First-principles data

At the r2SCAN meta-GGA level, TiAlCa<sub>2</sub>Si<sub>2</sub>O<sub>9</sub>F (P1) shows a largest longitudinal e of 0.28 C/m², a largest longitudinal d of 1.7 pC/N, a largest shear d of 2.1 pC/N, a size of hydrostatic d of 1.1 pC/N, a largest longitudinal g of 13.0 mV m/N and a largest thickness coupling k2 of 0.3 %.
According to r2SCAN meta-GGA, Pt<sub>3</sub>Ni<sub>2</sub>Co<sub>2</sub> (C2/m) has a mean Bader charge (Co) of 0.30 e, a mean Bader charge (Ni) of 0.18 e and a mean Bader charge (Pt) of -0.32 e.
At the r2SCAN meta-GGA level, FeTeS (Pmn21) (at 600 K) shows a median free path (heat carriers) of 29 nm, a median speed (heat carriers) of 3.2 km/s and a median lifetime (heat carriers) of 8.7 ps.
According to GGA-PBEsol, Hf2CuAl (Pmmm) has a density of states within about 0.2 eV of the Fermi level of 0.780 states/eV per atom, a mean Fermi velocity of 3.854 10⁵ m/s, a shear modulus (Hill average) of 49.39 GPa, a Young's modulus (Hill average) of 130.8 GPa, a Drude plasma energy (mean over directions) of 4.825 eV and a resistivity times mean free path, ρλ (mean over directions) of 10.03 10⁻¹⁶ Ω m².
According to r2SCAN meta-GGA, Pt<sub>6</sub>Rh<sub>5</sub>Fe (Immm) has a states at Fermi level with spin-orbit coupling of 1.23 per eV per atom and a cohesive energy with spin-orbit coupling of 5.25 eV/atom.
According to DD-PBE0, Nb<sub>4</sub>Pb<sub>2</sub>Ba<sub>3</sub>O<sub>15</sub> (P3m1) has a calculated band gap of 4.3 eV.
According to GGA-PBEsol, SnGaKSe<sub>4</sub> (I222) has a lattice constant a of 6.417 Å, a lattice constant b of 8.159 Å and a lattice constant c of 8.146 Å.
According to r2SCAN+rVV10, A15 PtTi<sub>3</sub> (remark: the magnetic order is undecided) has a largest atomic moment of 0.41 μB, a magnetisation of 0.09 T, a size of the spin polarisation at Fermi level of 3 % and a lead of parallel spins over the best other order of -9 meV per magnetic atom.
Experiment gives Al4Ca (I4/mmm) a = 4.358, c = 11.092 Å (BaAl4 type). According to r2SCAN meta-GGA, Al<sub>4</sub>Ca (I4/mmm) has a lattice constant a of 4.334 Å and a lattice constant c of 11.19 Å.
At the r2SCAN+rVV10 level, EuAtCl (Pnma) shows a magnetic moment of 2.3 μB per atom.
At the r2SCAN meta-GGA level, Ru<sub>2</sub>Sr<sub>2</sub>GeN (Immm) shows a formation energy of -0.5 eV per atom.
At the r2SCAN meta-GGA level, Zn2InSbO6 (R3) (remark: signs depend on the cell's orientation) shows an electrons' part of the Pockels coefficient (r13) of -0.30 pm/V, an electrons' part of the Pockels coefficient (r33) of 0.10 pm/V, an electrons' part of the Pockels coefficient (r51) of -0.31 pm/V, an electrons' part of the Pockels coefficient (r11) of -0.33 pm/V, an electrons' part of the Pockels coefficient (r22) of -0.11 pm/V and an electrons' part of the Pockels coefficient (r41) of 0.00 pm/V.